[DFT (r2SCAN)] SrCa4S5 (C2/m, No. 12), at T = 600 K: 50% quantile of the κ_L-weighted phonon frequency distribution for a 100 nm grain size = 100 cm⁻¹, 90% quantile of the κ_L-weighted phonon frequency distribution for a 100 nm grain size = 198 cm⁻¹
[r2SCAN+rVV10] CrAsSe3 (Pnma), at 600 K: 50% quantile of the κ_L-weighted phonon frequency distribution for a 100 nm grain size = 64 cm⁻¹, 90% quantile of the κ_L-weighted phonon frequency distribution for a 100 nm grain size = 126 cm⁻¹
[DFT (r2SCAN)] Li14P2O3N6 (P-3, No. 147), at T = 600 K: 50% quantile of the κ_L-weighted phonon frequency distribution for a 100 nm grain size = 117 cm⁻¹, 90% quantile of the κ_L-weighted phonon frequency distribution for a 100 nm grain size = 310 cm⁻¹
[DFT (r2SCAN)] MnGeN2 (Pna21), at 300 K: 50% quantile of the κ_L-weighted phonon frequency distribution for a 100 nm grain size = 104 cm⁻¹, 90% quantile of the κ_L-weighted phonon frequency distribution for a 100 nm grain size = 224 cm⁻¹
[DFT (r2SCAN)] LaSiO3F (P-62c, No. 190), at T = 600 K: 50% quantile of the κ_L-weighted phonon frequency distribution for a 100 nm grain size = 59 cm⁻¹, 90% quantile of the κ_L-weighted phonon frequency distribution for a 100 nm grain size = 452 cm⁻¹
[r2SCAN+U] TmCrTeO6 (P-31c), at 300 K: 50% quantile of the κ_L-weighted phonon frequency distribution for a 100 nm grain size = 92 cm⁻¹, 90% quantile of the κ_L-weighted phonon frequency distribution for a 100 nm grain size = 305 cm⁻¹
[DFT (r2SCAN)] Ba4PtTi2O10 (Cmce, No. 64), at T = 300 K: 50% quantile of the κ_L-weighted phonon frequency distribution for a 100 nm grain size = 68 cm⁻¹, 90% quantile of the κ_L-weighted phonon frequency distribution for a 100 nm grain size = 373 cm⁻¹
[r2SCAN+U] Ti3V2O9 (C2/c, No. 15), at T = 300 K: 50% quantile of the κ_L-weighted phonon frequency distribution for a 100 nm grain size = 104 cm⁻¹, 90% quantile of the κ_L-weighted phonon frequency distribution for a 100 nm grain size = 273 cm⁻¹
[DFT (r2SCAN)] BaMn2As2 (I4/mmm, No. 139), at T = 600 K: 50% quantile of the κ_L-weighted phonon frequency distribution for a 100 nm grain size = 62 cm⁻¹, 90% quantile of the κ_L-weighted phonon frequency distribution for a 100 nm grain size = 176 cm⁻¹
[DFT (r2SCAN)] thiospinel MnSc2S4, at T = 600 K: 50% quantile of the κ_L-weighted phonon frequency distribution for a 100 nm grain size = 65 cm⁻¹, 90% quantile of the κ_L-weighted phonon frequency distribution for a 100 nm grain size = 178 cm⁻¹
[r2SCAN+rVV10] ZnBeTe2 (Pmn21, No. 31), at T = 300 K: 50% quantile of the κ_L-weighted phonon frequency distribution for a 100 nm grain size = 67 cm⁻¹, 90% quantile of the κ_L-weighted phonon frequency distribution for a 100 nm grain size = 115 cm⁻¹
[DFT (r2SCAN)] Ca3Mg2Cu2P4 (P-3m1, No. 164), at T = 600 K: 50% quantile of the κ_L-weighted phonon frequency distribution for a 100 nm grain size = 91 cm⁻¹, 90% quantile of the κ_L-weighted phonon frequency distribution for a 100 nm grain size = 184 cm⁻¹
[DFT (r2SCAN)] Ca2Hf3S8 (C2/m, No. 12), at T = 300 K: 50% quantile of the κ_L-weighted phonon frequency distribution for a 100 nm grain size = 46 cm⁻¹, 90% quantile of the κ_L-weighted phonon frequency distribution for a 100 nm grain size = 124 cm⁻¹
[DFT (r2SCAN)] Ag2PdCr2S6 (C2/m, No. 12), at T = 600 K: 50% quantile of the κ_L-weighted phonon frequency distribution for a 100 nm grain size = 95 cm⁻¹, 90% quantile of the κ_L-weighted phonon frequency distribution for a 100 nm grain size = 174 cm⁻¹
[DFT (r2SCAN)] rhombohedral NdAl3(BO3)4, at T = 600 K: 50% quantile of the κ_L-weighted phonon frequency distribution for a 100 nm grain size = 133 cm⁻¹, 90% quantile of the κ_L-weighted phonon frequency distribution for a 100 nm grain size = 350 cm⁻¹
[r2SCAN+rVV10] Hg3(BO3)2 (R-3c), at 300 K: 50% quantile of the κ_L-weighted phonon frequency distribution for a 100 nm grain size = 38 cm⁻¹, 90% quantile of the κ_L-weighted phonon frequency distribution for a 100 nm grain size = 226 cm⁻¹
[DFT (r2SCAN)] LiAlSi2O6 (C2/c, No. 15), at T = 300 K: 50% quantile of the κ_L-weighted phonon frequency distribution for a 100 nm grain size = 119 cm⁻¹, 90% quantile of the κ_L-weighted phonon frequency distribution for a 100 nm grain size = 488 cm⁻¹
[r2SCAN+U] SrNi2F8 (C2, No. 5), at T = 300 K: 50% quantile of the κ_L-weighted phonon frequency distribution for a 100 nm grain size = 64 cm⁻¹, 90% quantile of the κ_L-weighted phonon frequency distribution for a 100 nm grain size = 349 cm⁻¹
[DFT (r2SCAN)] Al2(HPO3)3 (P63/m, No. 176), at T = 300 K: 50% quantile of the κ_L-weighted phonon frequency distribution for a 100 nm grain size = 72 cm⁻¹, 90% quantile of the κ_L-weighted phonon frequency distribution for a 100 nm grain size = 207 cm⁻¹
[DFT (r2SCAN)] spinel ZnSc2S4, at T = 600 K: 50% quantile of the κ_L-weighted phonon frequency distribution for a 100 nm grain size = 68 cm⁻¹, 90% quantile of the κ_L-weighted phonon frequency distribution for a 100 nm grain size = 169 cm⁻¹
[r2SCAN+rVV10] PtS2 (P63mc, No. 186), at T = 300 K: 50% quantile of the κ_L-weighted phonon frequency distribution for a 100 nm grain size = 95 cm⁻¹, 90% quantile of the κ_L-weighted phonon frequency distribution for a 100 nm grain size = 150 cm⁻¹
[r2SCAN+U] Ni2PdF8 (C2/m), at 300 K: 50% quantile of the κ_L-weighted phonon frequency distribution for a 100 nm grain size = 67 cm⁻¹, 90% quantile of the κ_L-weighted phonon frequency distribution for a 100 nm grain size = 175 cm⁻¹
[DFT (r2SCAN)] Ca2Nb2O7 (P-1, No. 2), at T = 300 K: 50% quantile of the κ_L-weighted phonon frequency distribution for a 100 nm grain size = 66 cm⁻¹, 90% quantile of the κ_L-weighted phonon frequency distribution for a 100 nm grain size = 285 cm⁻¹
[r2SCAN+U] MnCr(PO4)2 (P21/m), at 300 K: 50% quantile of the κ_L-weighted phonon frequency distribution for a 100 nm grain size = 98 cm⁻¹, 90% quantile of the κ_L-weighted phonon frequency distribution for a 100 nm grain size = 220 cm⁻¹
[DFT (r2SCAN)] half-Heusler TaCoSn (F-43m, No. 216), at T = 600 K: 50% quantile of the κ_L-weighted phonon frequency distribution for a 100 nm grain size = 101 cm⁻¹, 90% quantile of the κ_L-weighted phonon frequency distribution for a 100 nm grain size = 169 cm⁻¹
[r2SCAN+rVV10] K3P11 (Pbcn), at 300 K: 50% quantile of the κ_L-weighted phonon frequency distribution for a 100 nm grain size = 25 cm⁻¹, 90% quantile of the κ_L-weighted phonon frequency distribution for a 100 nm grain size = 57 cm⁻¹
[r2SCAN+rVV10] Yb(OH)2Cl (Pnma, No. 62), at T = 300 K: 50% quantile of the κ_L-weighted phonon frequency distribution for a 100 nm grain size = 77 cm⁻¹
[DFT (r2SCAN)] InRh5S8 (F-43m, No. 216), at T = 300 K: 50% quantile of the κ_L-weighted phonon frequency distribution for a 100 nm grain size = 66 cm⁻¹, 90% quantile of the κ_L-weighted phonon frequency distribution for a 100 nm grain size = 172 cm⁻¹
[DFT (r2SCAN)] CuNb2O6 (Pbcn), at 300 K: 50% quantile of the κ_L-weighted phonon frequency distribution for a 100 nm grain size = 86 cm⁻¹, 90% quantile of the κ_L-weighted phonon frequency distribution for a 100 nm grain size = 263 cm⁻¹
[DFT (r2SCAN)] TlBS2 (R-3m), at 600 K: 50% quantile of the κ_L-weighted phonon frequency distribution for a 100 nm grain size = 130 cm⁻¹, 90% quantile of the κ_L-weighted phonon frequency distribution for a 100 nm grain size = 326 cm⁻¹
[r2SCAN+rVV10] Mn3AlTe6 (Pm), at 300 K: 50% quantile of the κ_L-weighted phonon frequency distribution for a 100 nm grain size = 37 cm⁻¹, 90% quantile of the κ_L-weighted phonon frequency distribution for a 100 nm grain size = 75 cm⁻¹
[r2SCAN+U] chrysoberyl-type BeCr2O4, at T = 600 K: 50% quantile of the κ_L-weighted phonon frequency distribution for a 100 nm grain size = 146 cm⁻¹, 90% quantile of the κ_L-weighted phonon frequency distribution for a 100 nm grain size = 291 cm⁻¹